Computed values

DFT-r2SCAN run on rutile MgF2 in #136 finished: averaged Mg self-IFC = 200 N/m, averaged F self-IFC = 129 N/m
DFT-r2SCAN run on monoclinic Ba2SiO4 in #11 finished: averaged Ba self-IFC = 104 N/m, averaged Si self-IFC = 735 N/m, averaged O self-IFC = 234 N/m
DFT-r2SCAN run on Ag2PbO2 in C2/c finished: averaged Ag self-IFC = 123 N/m, averaged Pb self-IFC = 138 N/m, averaged O self-IFC = 151 N/m
r2SCAN+rVV10 run on cubic ordered Mg0.25Hg0.75Te in #215 finished: averaged Mg self-IFC = 79 N/m, averaged Hg self-IFC = 62 N/m, averaged Te self-IFC = 101 N/m
r2SCAN+U run on LaMoO4 in C2/c finished: averaged La self-IFC = 186 N/m, averaged Mo self-IFC = 536 N/m, averaged O self-IFC = 192 N/m
DFT-r2SCAN run on tetragonal Ta5Ge3 in #140 finished: averaged Ta self-IFC = 216 N/m, averaged Ge self-IFC = 229 N/m
r2SCAN+rVV10 run on NiAs-type ScTe finished: averaged Sc self-IFC = 88 N/m, averaged Te self-IFC = 117 N/m
r2SCAN+rVV10 run on rhombohedral LaAg3Se3 in #148 finished: averaged Ag self-IFC = 42 N/m, averaged La self-IFC = 107 N/m, averaged Se self-IFC = 95 N/m
DFT-r2SCAN run on tetragonal CeAu2Al2 in #129 finished: averaged Ce self-IFC = 80 N/m, averaged Au self-IFC = 104 N/m, averaged Al self-IFC = 110 N/m
r2SCAN+rVV10 run on KBi2 in Fd-3m finished: averaged K self-IFC = 20 N/m, averaged Bi self-IFC = 45 N/m
DFT-r2SCAN run on CuMg(SeO4)2 in P21/c finished: averaged Cu self-IFC = 201 N/m, averaged Mg self-IFC = 152 N/m, averaged Se self-IFC = 937 N/m, averaged O self-IFC = 278 N/m
DFT-r2SCAN run on rhombohedral CsBe2(BO3)F2 in #155 finished: averaged Cs self-IFC = 38 N/m, averaged Be self-IFC = 283 N/m, averaged B self-IFC = 679 N/m, averaged O self-IFC = 415 N/m, averaged F self-IFC = 122 N/m
r2SCAN+rVV10 run on CuMnInSe3 in Cm finished: averaged Cu self-IFC = 62 N/m, averaged Mn self-IFC = 103 N/m, averaged In self-IFC = 136 N/m, averaged Se self-IFC = 128 N/m
DFT-r2SCAN run on trigonal Sr3Cu2Zn2As4 in #164 finished: averaged Sr self-IFC = 75 N/m, averaged Cu self-IFC = 76 N/m, averaged Zn self-IFC = 71 N/m, averaged As self-IFC = 114 N/m
DFT-r2SCAN run on orthorhombic LaAgO3 in #57 finished: averaged Ag self-IFC = 397 N/m, averaged La self-IFC = 162 N/m, averaged O self-IFC = 166 N/m
r2SCAN+U run on Ba2CaCuCr2F14 in C2/c finished: averaged Ba self-IFC = 88 N/m, averaged Ca self-IFC = 139 N/m, averaged Cu self-IFC = 239 N/m, averaged Cr self-IFC = 475 N/m, averaged F self-IFC = 120 N/m
DFT-r2SCAN run on tetragonal Zr2Pt2GaBi in #122 finished: averaged Zr self-IFC = 185 N/m, averaged Pt self-IFC = 177 N/m, averaged Ga self-IFC = 104 N/m, averaged Bi self-IFC = 172 N/m
r2SCAN+rVV10 run on monoclinic Sr5CaSe6 in #12 finished: averaged Sr self-IFC = 81 N/m, averaged Ca self-IFC = 63 N/m, averaged Se self-IFC = 77 N/m
DFT-r2SCAN run on orthorhombic MoRuP in #62 finished: averaged Mo self-IFC = 185 N/m, averaged Ru self-IFC = 287 N/m, averaged P self-IFC = 221 N/m
DFT-r2SCAN run on monoclinic BaCu(TeO3)2 in #15 finished: averaged Ba self-IFC = 77 N/m, averaged Cu self-IFC = 232 N/m, averaged Te self-IFC = 511 N/m, averaged O self-IFC = 205 N/m
r2SCAN+rVV10 run on MgHg2Se2S in Cmc21 finished: averaged Mg self-IFC = 103 N/m, averaged Hg self-IFC = 69 N/m, averaged Se self-IFC = 112 N/m, averaged S self-IFC = 118 N/m
DFT-r2SCAN run on tetragonal Ag2SO4 in #121 finished: averaged Ag self-IFC = 59 N/m, averaged S self-IFC = 1117 N/m, averaged O self-IFC = 329 N/m
DFT-r2SCAN run on cubic PbZr3O4F6 in #225 finished: averaged Pb self-IFC = 77 N/m, averaged Zr self-IFC = 371 N/m, averaged O self-IFC = 219 N/m, averaged F self-IFC = 114 N/m
DFT-r2SCAN run on CaIn2S4 in Cccm finished: averaged Ca self-IFC = 44 N/m, averaged In self-IFC = 162 N/m, averaged S self-IFC = 115 N/m